compound  symmetry  system  method  result
Ni5Ag2Sb  I4/mmm  -  hybrid DFT (HSE06)  atomic volume 13 Å³/atom
tetragonal Hf3ZrCN3  P4/mmm  -  MACE-MPA-0 (machine-learned potential)  lowest zone-center optical phonon frequency (negative if imaginary) 90.42 cm⁻¹
BaPd2SnBi  P21/m  -  r2SCAN+rVV10  colour parameter L* 78; a* value 2; CIELAB yellow-blue coordinate b* 17; C*ab 17
orthorhombic Y5Pd2In4  Pbam  (100) face, Y-terminated, with In beneath  DFT (r2SCAN)  isotropic part of the surface stress tensor (positive for tension) 1.3 N/m